PaRu (Cmcm) by r2SCAN meta-GGA → total magnetic moment 0.00 μB per formula unit
VMoSe<sub>3</sub>Te (P3m1) by rev-vdW-DF2 → magnetic moment per formula unit 0.83 μB
Sr<sub>3</sub>Hg<sub>9</sub>TeS<sub>11</sub> (C2) by r²SCAN+rVV10 → total magnetic moment 0.00 μB/formula unit
CsAgHfS3 (P21/m) by HSE06 hybrid DFT → net moment per formula unit 0.00 μB
La2NiBeI (P-6m2) by r²SCAN+rVV10 → net moment 0.1 μB per formula unit
Ag2SiS3 (Cmc21) by r2SCAN meta-GGA → total magnetic moment 0.00 μB per formula unit
CuFe3PtNi (Pm) by BLYP (remark: another spin order may be lower) → total magnetic moment 8.77 μB per formula unit
GaTaO<sub>3</sub> (C2/m) by HSEsol → total spin moment per formula unit 0.00 μB